Computed values

| formula | symmetry | system | theory | remark | result |
|---|---|---|---|---|---|
| CrRh3As4 | Pm, #6 | - | r2SCAN meta-GGA | - | volume per atom 16 A^3/atom |
| Ni2FeSe6 | C2/m, #12 | - | r²SCAN+rVV10 | - | electric field gradient Vzz at Ni 1.11 ×10²¹ V/m²; Ni-site field-gradient asymmetry parameter 0.72; modulus of the nickel nuclear quadrupole coupling e²Qq/h 4.34 MHz; highest NQR transition frequency for Ni 2.35 MHz; electric field gradient Vzz at Fe 7.22 ×10²¹ V/m²; Fe-site field-gradient asymmetry parameter 0.87 |
| bridgmanite (MgSiO3) | Pnma | electrons | HSE06 + spin-orbit coupling | - | Seebeck coefficient S at T = 300 K and doping concentration 1e+18 cm⁻³ -386 uV/K; Seebeck coefficient S at T = 300 K and doping concentration 1e+19 cm⁻³ -196 uV/K; Seebeck coefficient S at T = 300 K and doping concentration 1e+20 cm⁻³ -60 uV/K |
| InSe(0001) (P-6m2)/Bi2O2S(021) | - | - | r²SCAN+rVV10 | - | ideal work of separation 0.26 J m⁻²; minimum atom–atom distance between film and substrate 3.40 Å; interfacial dipole energy -0.11 eV |
| Cu2SnTe3 | Imm2, #44 | - | r²SCAN+rVV10 | - | color coordinate L* 65; color coordinate a* -3; b* value -5; C* (CIELAB color) 6 |
| ZrFeCo2 | R-3m, #166 | - | r2SCAN meta-GGA | - | nearest-neighbour bond length d(Fe–Co) 2.40 Å; nearest-neighbour bond length d(Zr–Co) 2.81 Å; nearest-neighbour bond length d(Zr–Fe) 2.85 Å |
| Hg2Ga2Br7 | Cm, #8 | - | r²SCAN+rVV10 | - | total spin moment (SOC included) 0.64 μB per formula unit |
| BaAg2(011)/PtIn2(110) | - | - | r²SCAN+rVV10 | - | ideal work of separation 1.43 J m⁻²; minimum atom–atom distance between film and substrate 2.84 Å; contact potential difference -2.18 eV |
| Si | Imma, #74 | - | r2SCAN meta-GGA | - | valence-band separation Ev1 − Ev2 0.00 eV |
| In2GeSe4 | C2/m, #12 | - | r²SCAN+rVV10 | - | stiffness coefficient c44 17.8 GPa; stiffness coefficient c55 24.4 GPa; stiffness coefficient c66 30.0 GPa; stiffness coefficient c15 1.0 GPa; stiffness coefficient c25 -12.2 GPa; stiffness coefficient c35 -5.9 GPa |
| LiTe | P-1, #2 | - | PET-OMat-S (machine-learned potential) | - | volume per atom 28 A^3/atom |
| Li3NbO4 | P2/c | Cl on O's site, site 4g at 0.26 0.14 0.02 | r²SCAN with HSE06 band edges | further charges may be stable | photoluminescence linewidth at 300 K for recombination of a valence-band hole with the defect in charge state 0 0.72 eV |